Simulation summary

crystal; symmetry; theory; ρλ along the worst axis [×10⁻¹⁶ Ω m²]
thorium silicide (Th3Si2); P4/mbm, #127; r²SCAN; 27.2
Sr6IrBi2; P-62m; r2SCAN+rVV10; 347